With DFT (r2SCAN), we obtain for BaTa₈C₈ (P4̄2m) a cell volume (17 atoms) of 249.6 Å³ and a volume per atom of 14.68 Å³.

With DFT (r2SCAN), we obtain for Zr₂HgBi₂N (P3̄m1) a cell volume (Z = 1) of 141.0 Å³ and a volume per atom of 23.50 Å³.

With DFT (PBE), we obtain for ZrSi2O6 (C2) a cell volume of 285.5 Å³ and a number of atoms in the cell of 18.

With PET-OMat-S (machine-learned potential), we obtain for MoWSb₃ (Cm) a cell volume of 431.3 Å³, a number of atoms in the cell of 20 and a volume per atom of 21.57 Å³.